First-principles data

Co3InSnS2 (R-3m) / HSE06 + SOC / undoped thermopower at 600 K with ∇T along a 365 uV/K / undoped thermopower at 900 K with ∇T along a 225 uV/K / Seebeck coefficient along c at zero doping and T = 600 K 360 uV/K / Seebeck coefficient along c at zero doping and T = 900 K 274 uV/K
ordered Hf0.75Zr0.25O2 (P-4m2, #115) / vdW-DF-C09 / calculated bandgap 4.30 eV
YBi3S6 (P21/m, #11) / r2SCAN+rVV10 and r2SCAN / conduction-band Fröhlich electron–phonon coupling constant 1.24 / electron-polaron binding energy E_b 35 meV / e⁻ polaron eff. mass 0.67 m₀ / Fröhlich coupling constant α for holes 1.75 / stabilisation energy of the hole polaron 50 meV / polaronic hole mass 1.5 m₀
TaMo2 (P-3m1, #164), (10-12) slab / DFT (r2SCAN) / E_surf 3.19 J m-2
CsTl2AcI6 (R3, #146) / r2SCAN+rVV10 / energy above hull (E_hull) 81 meV atom⁻¹ / cohesive energy (E_coh) 3.12 eV atom⁻¹ / density ρ 4.98 g/cm^3 / heat of formation with spin-orbit effects included -1.275 eV atom⁻¹
AgAlSiO4 (R3c, #161) / hybrid DFT (HSE06) / calculated smallest valence-to-conduction band separation at the same k-point 4.23 eV / bandgap calculated with spin–orbit coupling (SOC) 4.13 eV
PdPtSe4 (P2/m, #10) / r2SCAN+rVV10 / average volume of palladium atoms by Bader partitioning 15.9 Å³ / average volume of platinum atoms by Bader partitioning 17.9 Å³ / average volume of selenium atoms by Bader partitioning 22.0 Å³
Sr3Zn2Si4 (C2/m, #12) / DFT (r2SCAN) / modulus of rigidity 47.8 GPa / modulus of elasticity 113 GPa / transverse contraction ratio 0.18 / density ρ 3.99 g/cm^3 / bulk modulus (K) 57.8 GPa / A_U 0.26
AgCuZnSiS4 (Pc, #7), statistically disordered mixed crystal / DFT (r2SCAN) / cell volume per atom 19.3 A^3/atom
Ba9Sn3N2 (P-3m1, #164) / DFT (r2SCAN) / L* 74 / CIE 1976 a* coordinate 0.00 / CIELAB b* 10 / colour coordinate C* (CIELAB) 10
Sc6PTe5 (C2/m) / hybrid DFT (HSE06) / largest magnitude of the magnetisation integrated over one Sc-centred atomic sphere 0.12 μ_B
TaMoFe (P4/nmm, #129) / DFT (r2SCAN) / EFG tensor eigenvalue V_zz for Ta 2.67 ×10²¹ V/m² / asymmetry parameter η of the Ta EFG tensor 0.00 / Ta quadrupolar coupling constant C_Q (absolute value) 205 MHz / highest Ta NQR frequency 43.9 MHz / EFG tensor eigenvalue V_zz for Mo 0.60 ×10²¹ V/m² / asymmetry parameter η of the Mo EFG tensor 0.00
CaNi3P2 (C2/m) / DFT (r2SCAN) / Ca 3d PDOS at E_F (states/eV/Ca atom) 0.21 / Ni 3d PDOS at E_F (states/eV/Ni atom) 0.68 / P 3p PDOS at E_F (states/eV/P atom) 0.37
Ba2Sr2AsSbI2 (P2/m) / DFT-PBEsol / bulk modulus B_0 25 GPa
AuSb2As (Pmm2, #25) / DFT (r2SCAN) / Au 5d PDOS at E_F (states/eV/Au atom) 0.11 / Sb 5s PDOS at E_F (states/eV/Sb atom) 0.036 / Sb 5p PDOS at E_F (states/eV/Sb atom) 0.39 / As 4s PDOS at E_F (states/eV/As atom) 0.022 / As 4p PDOS at E_F (states/eV/As atom) 0.14
amorphous In60Al40 oxide / r2SCAN+rVV10 (remark: a learned potential made the glass) / density ρ 5.53 g/cm^3
C30H32N2O2S2Si2 (P-1, #2) / r2SCAN+rVV10 / ∂E_g/∂p -45.1 meV/GPa / calculated volumetric deformation potential of the energy gap 0.48 eV / calculated direct-gap volume deformation potential a_V 0.40 eV / bulk modulus (K) 10.7 GPa
Hf4NiSi (I422, #97) / DFT (r2SCAN) / intraband plasma frequency 2.98 eV / root-mean-square Fermi velocity 2.58 ×10⁵ m/s / ρ_0 × λ 15.8 ×10⁻¹⁶ Ω m² / smallest principal plasma frequency 2.66 eV / plasma frequency along the direction where it is highest 3.54 eV / ρλ product along the best axis 13.3 ×10⁻¹⁶ Ω m²
Ba2ZnZrS5 (Cmc21), holes / r2SCAN + SOC (remark: The undoped crystal's own electrons and holes change the coefficient by 10 μV/K or more up to 10¹⁸ per cm³ at 900 K, and the second set's often at heavier doping and lower temperature too. Those values hang on the gap, and on giving electrons and holes the same relaxation time. r2SCAN usually makes a gap too narrow. HSE06 gives these bands a gap of 1.78 eV) / highest power factor normalised by the relaxation time at 300 K 6.9 ×10¹⁰ W/(m K² s) / highest power factor normalised by the relaxation time at 900 K 21 ×10¹⁰ W/(m K² s)
Y8In2Ga (C2/m) / DFT (r2SCAN) / Weiss temperature 69 K
ZrHfVSi (Zr fraction 0.25) (P4/nmm, #129), statistically disordered mixed crystal / DFT (r2SCAN) / mixing energy 0.8 meV atom⁻¹ / solid-solution interaction parameter W 0.012 eV per shared site / net spin magnetic moment per atom 0.00 Bohr magnetons per atom / density ρ 8.18 g/cm^3 / excess volume relative to Vegard's law 0.0 %
Cu2MoO5 (C2/m, #12) / Boltzmann equation in r2SCAN+U (remark: without scattering by spins) / ratio of maximum to minimum directional lattice thermal conductivity at 300 K from the Boltzmann transport equation with r2SCAN+U 2.86 / lattice thermal conductivity along the least conductive direction at 300 K (BTE, r2SCAN+U) 1.17 W/m·K / average lattice thermal conductivity at 300 K (r2SCAN+U) 2.00 W/m·K
Re5In (Cmmm) / DFT (r2SCAN) / formation energy per atom 0.35 eV atom⁻¹
garnet-type Ca3Zn3Te2O12, oxygen-site vacancy (V_{O}) / r2SCAN with HSE06 band edges (remark: further charges may be stable) / charge-state transition level (+2/+1) referenced to the VBM 2.03 eV / charge-state transition level (+2/+1) under the CBM 2.20 eV / charge-state transition level (+1/0) referenced to the VBM 2.25 eV / charge-state transition level (+1/0) under the CBM 1.98 eV
NiRh14Zn (Amm2) / DFT (r2SCAN) / formation energy per atom -0.01 eV atom⁻¹
K3NdAs2S8 (C2/c) / r2SCAN+rVV10 / bulk/shear modulus ratio 1.79 / longitudinal sound velocity v_L 3.37 km/s / S-wave velocity V_S 1.91 km/s / average sound velocity 2.12 km/s / Debye characteristic temperature 210 K / minimum lattice thermal conductivity 0.44 W/m·K
Hf2NbC3 (I4/mmm), (001) surface, 13.6 Å film / hybrid DFT (HSE06) (remark: doubtful: it includes the strain energy of another functional's geometry) / E_surf 1.82 J m-2
MnPt5 (C2/m, #12), (110) slab, a half-occupied layer of Mn termination above Pt / DFT (r2SCAN) / E_surf 2.00 J m-2
V5SiC2 (I4/mcm, #140), dilute Cu impurity / DFT (r2SCAN) (remark: it replaces Si) / dissolution enthalpy under solute-saturated conditions 0.86 eV / solute misfit volume 0.3 Å³ per solute atom
Mg2CdO3 (Cc, #9), at 600 K / DFT (r2SCAN) / 50% thermal conductivity accumulation frequency at 100 nm grain size 70 cm-1 / 90% thermal conductivity accumulation frequency at 100 nm grain size 287 cm-1
high-BaSi2O5, oxygen interstitial (O_{i}) / r2SCAN with HSE06 band edges / charge-state transition level (+2/+1) under the CBM 6.35 eV / charge-state transition level (+1/0) referenced to the VBM 1.39 eV / charge-state transition level (+1/0) under the CBM 5.18 eV / charge-state transition level (0/-1) referenced to the VBM 2.99 eV / charge-state transition level (0/-1) under the CBM 3.58 eV
Cs2Ac2NpS6 (C2/m, #12) / r2SCAN+rVV10 / cell volume per atom 35.5 A^3/atom